Within rVV10, InGeSbSe4 (R3m) is found to have a conventional cell volume (hexagonal axes, Z = 3) of 555.6 Å³.
monoclinic CuCo3TaAs4 (P2_1/m, #11) was studied in r2SCAN+rVV10, where its conventional cell volume equals 1006 Å³, its number of atoms in the cell equals 72 and its volume per atom equals 13.97 Å³.
Within r2SCAN+rVV10, monoclinic LiBr3·H2O (Cm, #8) is found to have a conventional cell volume of 289.8 Å³ and a number of atoms in the cell of 14.
Within r2SCAN+U, Cs2CaCoO4 (Pmn21) is found to have a conventional cell volume of 314.6 Å³, a number of formula units Z of 2 and a volume per atom of 19.66 Å³.